2H-molybdenum disulfide (#194) was studied in r2SCAN+rVV10 shifted to the HSE06 gap, where its theoretical onset–gap separation (E_onset − E_gap) equals 0.68 eV, its threshold energy for direct absorption of 10 per micrometer equals 2.15 eV, its absorption coefficient at 589 nm from direct transitions equals 0.00 per μm and its ideal solar cell efficiency for a 0.5 μm thick absorber with direct absorption only equals 12.3 %.
Within r2SCAN+rVV10 shifted to the HSE06 gap, RbZnSb (#187) is found to have a theoretical onset–gap separation (E_onset − E_gap) of 0.13 eV, a threshold energy for direct absorption of 10 per micrometer of 1.62 eV and an ideal solar cell efficiency for a 0.5 μm thick absorber with direct absorption only of 28.9 %.
SrMnPu2N4 (#63) was studied in r2SCAN shifted to the HSE06 gap, where its theoretical onset–gap separation (E_onset − E_gap) equals 0.04 eV, its threshold energy for direct absorption of 10 per micrometer equals 1.36 eV, its absorption coefficient at 589 nm from direct transitions equals 34 per μm and its ideal solar cell efficiency for a 0.5 μm thick absorber with direct absorption only equals 32.2 %.
RbRaVS4 (#11) was studied in r2SCAN+rVV10 shifted to the HSE06 gap, where its theoretical onset–gap separation (E_onset − E_gap) equals 0.15 eV, its threshold energy for direct absorption of 10 per micrometer equals 2.93 eV, its absorption coefficient at 589 nm from direct transitions equals 0.00 per μm and its ideal solar cell efficiency for a 0.5 μm thick absorber with direct absorption only equals 8.1 %.
Within r2SCAN shifted to the HSE06 gap, Nd2SnS5 (#55) (remark: 4f levels left out) is found to have a theoretical onset–gap separation (E_onset − E_gap) of 0.15 eV, a threshold energy for direct absorption of 10 per micrometer of 2.39 eV, an absorption coefficient at 589 nm from direct transitions of 4.4 per μm and an ideal solar cell efficiency for a 0.5 μm thick absorber with direct absorption only of 16.8 %.
Within r2SCAN shifted to the HSE06 gap, Mg3Ti2VN6 (P-1) is found to have a theoretical onset–gap separation (E_onset − E_gap) of 0.07 eV, a threshold energy for direct absorption of 10 per micrometer of 1.46 eV, an absorption coefficient at 589 nm from direct transitions of 8.4 per μm and an ideal solar cell efficiency for a 0.5 μm thick absorber with direct absorption only of 30.7 %.
SrCa2SnSe4 (#10) was studied in r2SCAN+rVV10 shifted to the HSE06 gap, where its theoretical onset–gap separation (E_onset − E_gap) equals 0.19 eV, its threshold energy for direct absorption of 10 per micrometer equals 3.11 eV, its absorption coefficient at 589 nm from direct transitions equals 0.00 per μm and its ideal solar cell efficiency for a 0.5 μm thick absorber with direct absorption only equals 11.5 %.
Within r2SCAN shifted to the HSE06 gap, Rb2CuAuH6 (#139) is found to have a theoretical onset–gap separation (E_onset − E_gap) of 0.03 eV, a threshold energy for direct absorption of 10 per micrometer of 2.62 eV, an absorption coefficient at 589 nm from direct transitions of 0.00 per μm and an ideal solar cell efficiency for a 0.5 μm thick absorber with direct absorption only of 11.0 %.